We ran r2SCAN+rVV10 on C18H20B2F6MnN12Sb (P-1) and found that its other spins edge below the valence band top is 1.16 eV and its other spins edge above the conduction band bottom is 1.45 eV.
When Mn3Si2Te6 (P-31c) is calculated with r2SCAN+rVV10, the other spins edge below the valence band top is 0.59 eV and the other spins edge above the conduction band bottom is 0.16 eV.
We ran r2SCAN+rVV10 on C20H28Cu3N4O16 (P-1) and found that its other spins edge below the valence band top is 0.34 eV and its other spins edge above the conduction band bottom is 0.01 eV.
We ran r2SCAN on Na2CaEuF8 (I-4m2) and found that its other spins edge below the valence band top is 0.13 eV and its other spins edge above the conduction band bottom is 4.00 eV.